According to DFT-PBEsol, WRh$_3$Al$_2$ (1 1 0) (P4/mmm) (film thickness 12.1 Å) has an electronic density of states near the Fermi level (within about 0.2 eV) of 0.439 states/eV per atom.
At the hybrid DFT (HSE06) level, Cr$_3$Si$_2$O$_8$ (Cmce) shows a calculated energy gap of 1.82 eV.
According to r2SCAN+U, BiFeTaO$_6$ (P4$_2$nm) has a N(E$_F$) of 0.062 per eV per atom.
At the hybrid DFT (HSE06) level, Sc$_2$PtB$_3$C$_3$Bi (R3) shows a calculated energy gap of 0.27 eV.
At the rVV10 level, a sheet of Tl$_2$O$_2$ClBr (Pmm2) (1 layer thick) (remark: doubtful) shows a valence band maximum below the vacuum level of 7.63 eV.
At the DFT (r2SCAN) level, V$_8$W$_3$Al (R3m) shows an unscreened Drude plasma energy of 2.98 eV, a smallest principal Drude plasma energy ħω_p of 2.83 eV, a ħω of the lowest plasmon of 21.07 eV, a solar energy absorption of an opaque layer of 39 %, a light transmittance τ$_v$ of a 10 nm layer of 13 % and a spectral width of the hyperbolic regime of 0.00 eV.
According to hybrid DFT (HSE06), Cs$_2$Mg$_3$Te$_4$ (Ibam) (temperature: 300) has a highest principal lattice thermal conductivity at 300 K from the Peierls–Boltzmann equation with the HSE06 hybrid functional of 0.64 W/m-K, an average lattice thermal conductivity without isotope scattering at 300 K from the Boltzmann transport equation using HSE06 of 0.52 W/m-K, a relative weight of the four-phonon channel in the scattering of phonons that carry heat, from HSE06-based Boltzmann transport at 300 K of 18.0 %, a phonon MFP at 50% of cumulative κ$_L$ at 300 K from the HSE06 Boltzmann transport equation of 6.0 nm, a phonon thermal conductivity along a at 300 K from the BTE with HSE06 force constants of 0.64 W/m-K and a κ$_L$ along b at 300 K (BTE, HSE06) of 0.55 W/m-K.
According to r2SCAN+rVV10, the (10-1) surface of Sr5CaTe6 (C2/m) (ending in Sr5CaTe6 over Sr5CaTe6, from the bulk band edges) has a surface electron affinity (EA) of 2.63 eV.